First-principles data

1. C6H12CaCoO12 in C2/c: r2SCAN+U+rVV10 Ca-site Vzz -1.73 ×10²¹ V/m², calcium electric field gradient (EFG) asymmetry parameter 0.36, magnitude of the Ca quadrupole coupling constant 1.71 MHz, highest pure quadrupole resonance frequency of calcium 0.361 MHz, Co-site Vzz -10.7 ×10²¹ V/m², cobalt electric field gradient (EFG) asymmetry parameter 0.84
2. Y3AsSe2 in Immm: r²SCAN As-site Vzz 2.49 ×10²¹ V/m², arsenic electric field gradient (EFG) asymmetry parameter 0.45, magnitude of the As quadrupole coupling constant 18.7 MHz, highest pure quadrupole resonance frequency of arsenic 9.68 MHz, Se-site Vzz -1.51 ×10²¹ V/m², selenium electric field gradient (EFG) asymmetry parameter 0.10
3. SrYAu2 in P4/mmm: r²SCAN Sr-site Vzz -4.12 ×10²¹ V/m², strontium electric field gradient (EFG) asymmetry parameter 0.00, magnitude of the Sr quadrupole coupling constant 30.4 MHz, highest pure quadrupole resonance frequency of strontium 5.06 MHz, Y-site Vzz 2.95 ×10²¹ V/m², yttrium electric field gradient (EFG) asymmetry parameter 0.00
4. HfRhSi in Pnma: r²SCAN Si-site Vzz 0.41 ×10²¹ V/m², silicon electric field gradient (EFG) asymmetry parameter 0.77
5. CdGaAlTeS3 in P1: r2SCAN+rVV10 Al-site Vzz 0.68 ×10²¹ V/m², aluminum electric field gradient (EFG) asymmetry parameter 0.09, magnitude of the Al quadrupole coupling constant 2.43 MHz, highest pure quadrupole resonance frequency of aluminum 0.727 MHz, Te-site Vzz -22.3 ×10²¹ V/m², tellurium electric field gradient (EFG) asymmetry parameter 0.80
6. Sr4SbPO in I4mm: r2SCAN+rVV10 Sb-site Vzz -3.51 ×10²¹ V/m², antimony electric field gradient (EFG) asymmetry parameter 0.00, magnitude of the Sb quadrupole coupling constant 46.1 MHz, highest pure quadrupole resonance frequency of antimony 13.8 MHz, P-site Vzz -1.65 ×10²¹ V/m², phosphorus electric field gradient (EFG) asymmetry parameter 0.00
7. C2H4ClF6OSb in P21/c: r2SCAN+rVV10 Sb-site Vzz -2.35 ×10²¹ V/m², antimony electric field gradient (EFG) asymmetry parameter 0.93, magnitude of the Sb quadrupole coupling constant 30.9 MHz, highest pure quadrupole resonance frequency of antimony 8.25 MHz, O-site Vzz 12.4 ×10²¹ V/m², oxygen electric field gradient (EFG) asymmetry parameter 0.48
8. HfTaB4 in Immm: r²SCAN Hf-site Vzz 10.1 ×10²¹ V/m², hafnium electric field gradient (EFG) asymmetry parameter 0.00, magnitude of the Hf quadrupole coupling constant 827 MHz, highest pure quadrupole resonance frequency of hafnium 177 MHz, Ta-site Vzz 9.58 ×10²¹ V/m², tantalum electric field gradient (EFG) asymmetry parameter 0.19
9. Li2GdYF8 in I-4: r²SCAN Gd-site Vzz -7.19 ×10²¹ V/m², gadolinium electric field gradient (EFG) asymmetry parameter 0.00, magnitude of the Gd quadrupole coupling constant 221 MHz, highest pure quadrupole resonance frequency of gadolinium 110 MHz, Y-site Vzz -2.86 ×10²¹ V/m², yttrium electric field gradient (EFG) asymmetry parameter 0.00
10. Mg3CuIn in C2/m: r²SCAN Cu-site Vzz 1.38 ×10²¹ V/m², copper electric field gradient (EFG) asymmetry parameter 0.89, magnitude of the Cu quadrupole coupling constant 7.32 MHz, highest pure quadrupole resonance frequency of copper 4.11 MHz, In-site Vzz -2.70 ×10²¹ V/m², indium electric field gradient (EFG) asymmetry parameter 0.57
11. V6CrSn in Pm-3: r²SCAN V-site Vzz -3.79 ×10²¹ V/m², vanadium electric field gradient (EFG) asymmetry parameter 0.32, magnitude of the V quadrupole coupling constant 4.77 MHz, highest pure quadrupole resonance frequency of vanadium 1.01 MHz, Cr-site Vzz 0.00 ×10²¹ V/m², Sn-site Vzz 0.00 ×10²¹ V/m²
12. NiPdPt2 in P4/mmm: r²SCAN Ni-site Vzz 1.91 ×10²¹ V/m², nickel electric field gradient (EFG) asymmetry parameter 0.00, magnitude of the Ni quadrupole coupling constant 7.46 MHz, highest pure quadrupole resonance frequency of nickel 3.73 MHz, palladium electric field gradient (EFG) asymmetry parameter 0.00